1. Ag4Ni3Sr2 (space group Fmmm): DFT-HSE06 cell volume V (36 atoms) 679.5 Å³, volume per atom 18.88 Å³
2. ordered Zn0.5Cd0.5Se (space group P3m1): DFT-PBE unit-cell volume 106.6 Å³, number of atoms in the cell 4
3. GaBSi4As2 (space group I-4): DFT-r2SCAN unit-cell volume (Z = 2) 299.7 Å³, volume per atom 18.73 Å³
4. YNaK2Cl6 (space group R-3): SevenNet-0 (machine-learned potential) cell volume V (hexagonal axes, Z = 3) 907.8 Å³
5. PdSrO2 (space group Cmcm): DFT-r2SCAN volume of the conventional unit cell 242.9 Å³, number of atoms in the cell 16
6. Zn2STe (space group P-4m2): DFT-PBEsol unit cell volume 93.37 Å³, number of formula units Z 1, volume per atom 23.34 Å³
7. ZnCu2Pd9 (space group P4/mmm): DFT-r2SCAN cell volume V 171.1 Å³, number of formula units Z 1, volume per atom 14.26 Å³
8. NbHfSi2P2 (space group P4mm): DFT-r2SCAN volume of the unit cell (6 atoms) 95.46 Å³
9. ZrCuKTeSe2 (space group Pnma): DFT-r2SCAN volume of the conventional unit cell (24 atoms) 644.9 Å³
10. YbO (space group Fm-3m): DFT-r2SCAN volume of the conventional unit cell 108.6 Å³, number of formula units Z 4
11. Ca2SSe (space group P-6m2): PBEsol+D3(BJ) unit-cell volume 112.3 Å³, number of formula units Z 1
12. Ba2GaTaO6 (space group P4/mmm): MACE-MPA-0 (machine-learned potential) volume of the conventional unit cell (Z = 1) 138.3 Å³, volume per atom 13.83 Å³
13. Y2Ag2TeS3 (space group Cm): rSCAN unit cell volume (16 atoms) 377.9 Å³
14. Sc5Sb4S (space group Immm): DFT-r2SCAN unit cell volume (Z = 2) 480.0 Å³
15. B2 RhSc: r2SCAN+rVV10 cell volume V 32.74 Å³, number of formula units Z 1
16. α-NiS (space group P63/mmc): DFT-PBE cell volume V 53.53 Å³, number of formula units Z 2, volume per atom 13.38 Å³
17. AgAuH2S2 (space group Cmme): r2SCAN+D4 cell volume 449.8 Å³, number of atoms in the cell 24, volume per atom 18.74 Å³
18. Ru4YLaP4 (space group C2/m): DFT-PBE unit cell volume 328.5 Å³, number of formula units Z 2
19. SrCl2 (space group Pnma): PET-OMAD-S+D3(BJ) (machine-learned potential) volume of the conventional unit cell (Z = 4) 332.7 Å³
20. Nb2CaO4 (space group Pbcm): DFT-r2SCAN cell volume V 352.2 Å³, number of atoms in the cell 28
21. AgPt5 (space group Cmmm): DFT-PBEsol cell volume V (12 atoms) 182.6 Å³
22. NiMoZrHf (space group P4mm): PET-OMat-S (machine-learned potential) unit cell volume 69.47 Å³, number of atoms in the cell 4
23. TiAl (space group R-3m): DFT-r2SCAN cell volume (hexagonal axes) 99.58 Å³, number of atoms in the cell 6, volume per atom 16.60 Å³
24. SnCdNaKS4 (space group I-4): DFT-PBEsol conventional cell volume 419.7 Å³, number of formula units Z 2